Calculated properties

Formula	Space group	Functional	Result
InSr2LiB4O10	P21/c	r²SCANh	unit-cell volume (72 atoms) 811.4 Å³
Sn4N	Cmmm	TPSS	unit cell volume (10 atoms) 228.8 Å³
α-cristobalite SiO2	-	MACE-MPA-0 (machine-learned potential)	cell volume (Z = 4) 186.1 Å³
TiSiO4	I-4	HSE06	conventional cell volume (12 atoms) 243.7 Å³
Mo2Fe3F15	C2/m	r²SCAN+U	conventional cell volume (Z = 4) 1368 Å³
Ni	Fm-3m	LDA	unit cell volume 40.15 Å³; number of atoms in the cell 4; volume per atom 10.04 Å³
TlP	Pm-3m	r2SCAN	unit cell volume 44.84 Å³; number of atoms in the cell 2
CdAu2SiSe4	I-42m	r2SCAN	cell volume V (Z = 2) 405.2 Å³
CoMgLa2Sr	P4/mmm	r2SCAN	unit cell volume (Z = 1) 157.2 Å³; volume per atom 31.44 Å³
SnCuAg2	P3m1	PBEsol	cell volume 70.11 Å³; number of atoms in the cell 4
Na2SiSTe2	I4mm	PBEsol	conventional cell volume 328.9 Å³; number of formula units Z 2
CuHgGaTe3	Cm	r2SCAN	volume of the unit cell 358.2 Å³; number of atoms in the cell 12; volume per atom 29.85 Å³
CsCl-type CsAu	Pm-3m	LDA	unit-cell volume 65.57 Å³; number of atoms in the cell 2; volume per atom 32.78 Å³
TaZrCeO6	Cm	PBE	unit cell volume (Z = 2) 269.3 Å³; volume per atom 14.96 Å³
AlRu	P4/mmm	MACE-MPA-0 (machine-learned potential)	cell volume 27.25 Å³; number of atoms in the cell 2; volume per atom 13.63 Å³
In2AlTe3	C2/m	SevenNet-l3i5+D3(BJ) (machine-learned potential)	unit cell volume 789.9 Å³; number of formula units Z 4; volume per atom 32.91 Å³
SiGe5P8	Pm	LDA	unit cell volume 302.9 Å³; number of formula units Z 1
AlB2-type TiB2	-	LAK	conventional cell volume (3 atoms) 25.97 Å³
L12 Ni3Ti	-	PBEsol	conventional cell volume (Z = 1) 44.98 Å³; volume per atom 11.25 Å³
ReIrAl3	P3m1	r2SCAN	cell volume V 79.50 Å³; number of formula units Z 1; volume per atom 15.90 Å³
EuSe2	I4/mcm	rev-vdW-DF2	cell volume V (Z = 4) 304.1 Å³
Pd4La3P4	Immm	r2SCAN	volume of the conventional unit cell 430.8 Å³; number of formula units Z 2
YHfAg4	Cmmm	PBEsol	cell volume 229.7 Å³; number of atoms in the cell 12; volume per atom 19.14 Å³
Sn2RaO5	P-1	HSE06	unit-cell volume 270.6 Å³; number of atoms in the cell 16
rhombohedral alite (Ca3SiO5)	-	r2SCAN	unit cell volume (hexagonal axes) 1103 Å³; number of atoms in the cell 81
PbSnSeTe	P4/mmm	PBEsol	cell volume V (4 atoms) 119.7 Å³; volume per atom 29.93 Å³
ordered In0.5Ga0.25Al0.25P	P-42m	MACE-MPA-0 (machine-learned potential)	cell volume (8 atoms) 189.2 Å³
AgCaAs	I4/mmm	OFR2	volume of the conventional unit cell 257.8 Å³; number of formula units Z 4
NbBiBa2O6	Amm2	PBEsol	cell volume V (20 atoms) 332.8 Å³; volume per atom 16.64 Å³
rhombohedral TiF3	R-3c	r²SCAN+U	volume of the unit cell (hexagonal axes, Z = 6) 331.7 Å³
Ga2PAs	P3m1	LDA	volume of the conventional unit cell 249.8 Å³; number of formula units Z 3; volume per atom 20.82 Å³
CuNi3	I4/mmm	r2SCAN	unit-cell volume 85.66 Å³; number of atoms in the cell 8